Simulation summary

With TM, we obtain for Rb2PdF2Br2 [Pmm2] a unit cell volume (7 atoms) of 186.1 Å³.
Calculations on BaZn2O3 [Immm] with r2SCANh yield a unit cell volume (Z = 2) of 158.3 Å³.
With GGA-PBEsol, we obtain for Zn4SSeTe2 [Pm] a unit cell volume (8 atoms) of 194.3 Å³.
Calculations on ScNi2Ga [Fm-3m] with r2SCAN+rVV10 yield a unit cell volume of 212.4 Å³, a number of atoms in the cell of 16 and a volume per atom of 13.28 Å³.
With GGA-PBEsol, we obtain for MnCoP4 [P2/m] a unit cell volume (6 atoms) of 75.06 Å³.
Calculations on AuSn [Cmcm] with r²SCAN yield a unit cell volume of 177.1 Å³, a number of atoms in the cell of 8 and a volume per atom of 22.14 Å³.
Calculations on bismuth magnesium titanate [R3] with HSE06 yield a unit cell volume (hexagonal axes) of 379.2 Å³, a number of formula units Z of 3 and a volume per atom of 12.64 Å³.
With rVV10, we obtain for Zr2SnMoS8 [P2/m] a unit cell volume of 272.7 Å³, a number of formula units Z of 1 and a volume per atom of 22.72 Å³.
With HSE06, we obtain for Mg3NbSbO8 [R3m] a unit cell volume (hexagonal axes, Z = 3) of 465.9 Å³.
With r2SCAN+U+rVV10, we obtain for CrAsO4 [I41md] a unit cell volume (Z = 4) of 228.5 Å³.
Calculations on Zr2CAs [P6_3/mmc] with r²SCAN yield a unit cell volume (8 atoms) of 132.0 Å³.
Calculations on Mg3Pt7 [C2/m] with GGA-PBEsol yield a unit cell volume of 301.9 Å³ and a number of formula units Z of 2.
With HSE06, we obtain for ZrTiMnPd [P4mm] a unit cell volume (4 atoms) of 62.77 Å³.
Calculations on Mo2AlB2 [P4/mbm] with r²SCAN yield a unit cell volume of 108.2 Å³ and a number of formula units Z of 2.
With r2SCAN+rVV10, we obtain for Ba2YNbO6 [Fm-3m] a unit cell volume of 600.0 Å³ and a number of formula units Z of 4.
Calculations on ScGeTe [P4/nmm] with r²SCAN yield a unit cell volume (6 atoms) of 133.6 Å³.